Computed values

- monoclinic Pb7 Sn3 [C2/m]: SevenNet-0 (machine-learned potential) formation energy from the elements 0.0 eV per atom
- rhombohedral Au4 Cu2 La1 [R-3m]: r2SCAN formation energy from the elements -0.3 eV per atom
- trigonal F9 Ga2 In1 [P321]: r2SCAN formation energy from the elements -2.8 eV per atom
- MgCdZn2Te2S2 [P2]: r²SCAN+D3(BJ) formation energy from the elements -0.8 eV per atom
- trigonal Cd1 Cl6 Tl1 U1 [P-31c]: r²SCAN+U formation energy from the elements -1.7 eV per atom
- orthorhombic La4 Ni1 S4 Sr1 [Cmcm]: r2SCAN formation energy from the elements -2.0 eV per atom
- tetragonal Al1 Cu1 S4 Zn2 [I-42m]: r2SCAN formation energy from the elements -1.0 eV per atom
- triclinic Ge1 In1 O7 Si1 Y1 [P1]: PBEsol formation energy from the elements -2.5 eV per atom
- rhombohedral Br1 P1 Se1 [R3m]: rev-vdW-DF2 formation energy from the elements -0.2 eV per atom
- monoclinic F1 P2 Sr3 [C2/c]: r²SCAN+rVV10 formation energy from the elements -2.0 eV per atom
- monoclinic ordered InAs0.375Sb0.625 [Cm]: PET-MAD-S 1.6+D3(BJ) (machine-learned potential) formation energy from the elements -0.2 eV per atom
- tetragonal Cl4 I2 K2 W1 [I4/mmm]: vdW-DF3-opt2 formation energy from the elements -1.3 eV per atom
- rhombohedral F6 Na1 Pt1 [R-3]: r2SCAN formation energy from the elements -1.9 eV per atom
- orthorhombic Fr9 P2 Sb1 [Immm]: PBEsol formation energy from the elements -0.1 eV per atom
- orthorhombic Pd1 Ta1 V4 [Cmmm]: r2SCAN formation energy from the elements -0.1 eV per atom
- monoclinic Cd2 Hg1 Mg3 Sb12 [C2]: r²SCAN+rVV10 formation energy from the elements -0.1 eV per atom
- monoclinic As1 Na1 O5 Th1 [C2/c]: r2SCAN formation energy from the elements -2.5 eV per atom
- RuPtAl [Cmcm]: LDA (remark: doubtful: it includes the strain energy of another functional's geometry) formation energy from the elements -0.4 eV per atom
- monoclinic Cl6 Ga2 I2 Mn1 [C2/m]: r²SCAN+U+rVV10 formation energy from the elements -1.2 eV per atom
- Ba4TiAs4 [P-43n]: r²SCAN+rVV10 formation energy from the elements -1.4 eV per atom
- rhombohedral Na1 P2 Pa1 [R-3m]: r2SCAN formation energy from the elements -1.0 eV per atom
- Cu2PtF6 [C2/c]: r²SCAN+U+rVV10 formation energy from the elements -1.6 eV per atom
- triclinic Mn2 Nb1 O8 Pa1 [P1]: r²SCAN+U formation energy from the elements -2.8 eV per atom
- tetragonal Fe7 O12 Zn2 [I41/amd]: r²SCAN+U formation energy from the elements -1.7 eV per atom